{"compound": "In₂Se₆Zn₃", "space_group": "No. 146", "method": "r2SCAN+rVV10 with HSE06 band edges", "p-type limit of EF − EV [eV]": 0.71, "n-type doping limit below the CBM [eV]": 0.22}
{"compound": "Al₅O₁₂Y₃ garnet", "system": "substitutional W impurity at the Y site", "method": "DD-RSH-CAM", "PL band width W(300 K) for electron capture by the +2 state [eV]": 0.80}
{"compound": "CCuN₂", "space_group": "No. 63", "method": "BLYP", "density of states within about 0.4 eV of the Fermi energy [states/eV per atom]": 0.529}
{"compound": "F₆FeIn", "space_group": "No. 148", "method": "PBEsol", "remark": "not the ground state; doubtful", "hole effective mass (harmonic mean over directions) [mₑ]": 1.911}
{"compound": "As_Si at the ZrSi₂(010)/Si(001) interface", "system": "1.69·10¹⁴ at./cm²", "method": "r2SCAN", "remark": "the contact is strongly strained; an idealized interface; this method failed its lab check", "relative energy when substituting for Si in the bulk-like region of Si (main interface site = 0) [eV]": 0.64, "relative energy (Si site in the 7th atomic layer of Si vs. main interface site) [eV]": 0.61, "energy change on moving the impurity from the main interface site to a substitutional site in the third atomic layer of Si [eV]": 0.46, "energy for Si-site substitution in the second atomic layer of Si with respect to the main interfacial site [eV]": 0.43, "total energy with the impurity replacing Si in the first atomic layer of Si minus that with it at the main interface site [eV]": 0.26, "site energy when replacing silicon in the second atomic layer of ZrSi₂, with the main interface site taken as zero [eV]": 0.00}
{"compound": "Cd₂HgLa₄Si₄Zn", "space_group": "No. 5", "system": "at 4.5 GPa", "method": "r2SCAN", "mean atomic volume [A^3/atom]": 23.2}
{"compound": "BaO₇P₂Rb₂", "space_group": "No. 155", "method": "r2SCAN", "EFG tensor eigenvalue Vzz for Rb [×10²¹ V/m²]": 0.87, "EFG asymmetry (Rb)": 0.00, "Rb quadrupolar coupling constant CQ (absolute value) [MHz]": 2.80, "highest Rb NQR frequency [MHz]": 1.40, "EFG tensor eigenvalue Vzz for Ba [×10²¹ V/m²]": -12.0, "EFG asymmetry (Ba)": 0.00}
{"compound": "Ba₃O₉Sc₂W", "space_group": "No. 164", "method": "r2SCAN", "bulk modulus B [GPa]": 143}